Calculations on orthorhombic IrF4 (Fdd2) ((100)-plane biaxial strain: -1%) with DFT-HSE06 yield a largest spin moment on one atom of 0.738 μB.

With r2SCAN+rVV10, we obtain for SrMnCr2O8 (P-3) (remark: not the ground state) a largest spin moment on one atom of 4.042 μB.

With DFT-HSE06, we obtain for tetragonal CsRb2MnO4 (I-42m) a largest spin moment on one atom of 1.660 μB.

With HISS, we obtain for HoInSe2 (R-3m) a largest spin moment on one atom of 4.008 μB.

With DFT-PBEsol, we obtain for rhombohedral LiErS2 (R-3m) a largest spin moment on one atom of 2.754 μB.

Calculations on trigonal Ba2Al3FeO8 (P3) with PBEsol+SOC yield a largest spin moment on one atom of 3.836 μB and a largest orbital moment on one atom, in size of 0.015 μB.

Calculations on tetragonal CdFe2O4 (I41/amd) with DFT-PBEsol yield a largest spin moment on one atom of 3.584 μB.

Calculations on Co5Si (Amm2) with DFT-HSE06 yield a largest spin moment on one atom of 2.087 μB.